First-principles data

crystal	space group	case	theory	result
scheelite-type calcium molybdate	I41/a	-	the Bethe-Salpeter equation (on r2SCAN's bands)	S_1 exciton binding energy (BSE) 1.602 eV; splitting between the lowest singlet and the lowest bright exciton 390 meV; E(first non-dark singlet) − E(S_1) 189 meV; total oscillator strength f_tot of the first bright exciton 0.28 per nm³; first bright exciton's oscillator strength in its most strongly absorbed polarisation 0.8 per nm³; energy of the lowest singlet exciton relative to the lowest triplet 256.7 meV
lead fluosilicate	P42/mcm	-	the Bethe-Salpeter equation (on r2SCAN's bands)	S_1 exciton binding energy (BSE) 1.131 eV; energy of the lowest singlet exciton relative to the lowest triplet 966.5 meV; first bright exciton's oscillator strength in its most strongly absorbed polarisation 17.4 per nm³; total oscillator strength f_tot of the first bright exciton 5.79 per nm³; E(first non-dark singlet) − E(S_1) 0.000 meV; splitting between the lowest singlet and the lowest bright exciton 0.000 meV
Li5SbO5	C2/m	gap: HSE06	the Bethe-Salpeter equation (on r2SCAN's bands)	S_1 exciton binding energy (BSE) 0.935 eV; splitting between the lowest singlet and the lowest bright exciton 434 meV; E(first non-dark singlet) − E(S_1) 434 meV; total oscillator strength f_tot of the first bright exciton 1.21 per nm³; first bright exciton's oscillator strength in its most strongly absorbed polarisation 3.6 per nm³; energy of the lowest singlet exciton relative to the lowest triplet 240.1 meV
BNH	Cmcm	-	the Bethe-Salpeter equation (on r2SCAN's bands)	S_1 exciton binding energy (BSE) 1.175 eV; energy of the lowest singlet exciton relative to the lowest triplet 142.0 meV; first bright exciton's oscillator strength in its most strongly absorbed polarisation 31.5 per nm³; total oscillator strength f_tot of the first bright exciton 10.50 per nm³; E(first non-dark singlet) − E(S_1) 0.000 meV; splitting between the lowest singlet and the lowest bright exciton 0.000 meV
lithium tantalate	R-3c	gap: G0W0	the Bethe-Salpeter equation (on r2SCAN's bands)	S_1 exciton binding energy (BSE) 0.475 eV; splitting between the lowest singlet and the lowest bright exciton 111 meV; E(first non-dark singlet) − E(S_1) 111 meV; total oscillator strength f_tot of the first bright exciton 0.77 per nm³; first bright exciton's oscillator strength in its most strongly absorbed polarisation 1.2 per nm³; energy of the lowest singlet exciton relative to the lowest triplet 65.0 meV